Computed values

[r2SCAN] Ta₅W₁₇GeAs in I4mm, #107: net moment = 0.00 μB/formula unit
[r2SCAN+rVV10] NbAl₂C₃ in R3̄m, #166: net magnetic moment = 0.00 μB per formula unit
[r2SCAN] Na₃Ba₂V₂Se₈ in P2, #3: total magnetic moment = 0.00 μB per formula unit
[WC] GdYN₂ in P4/mmm, #123 (remark: another spin order may be lower): net moment = 6.99 μB per formula unit
[PBEsol] CoRu in P4/mmm (remark: doubtful): net magnetic moment = 0.36 μB/formula unit
[PBEsol] FeSi₂ (iron disilicide) in P6/mmm, #191 (remark: another spin order may be lower): total spin moment = 2.34 μB per formula unit
[HSE06+D3] BiOBr (bismuth oxybromide) in Pnma, #62: net magnetic moment = 0.00 μB/formula unit
[r2SCAN] Np₃Tl in Pm3̄m, #221 (remark: another spin order may be lower): net moment = 14.3 μB per formula unit
[AM05] Mn2AgAuCu2Al2 in P-4m2 (remark: another spin order may be lower): magnetic moment per formula unit = 7.24 μB
[optB86b-vdW+SOC] Zr2CrN in R-3m (remark: another spin order may be lower): total magnetic moment = 3.24 μB per formula unit
[r2SCAN] TaMoO in P1̄, #2: magnetic moment per formula unit = 0.00 μB
[r2SCAN+D4] hexagonal GST-147 in P3̄m1, #164: net magnetic moment = 0.00 μB/formula unit